DFT results

At the r²SCAN level, monoclinic CaHfGeO5 (space group C2/c, no. 15) (+2% (001) biaxial strain) shows an ε(0) of 17.9.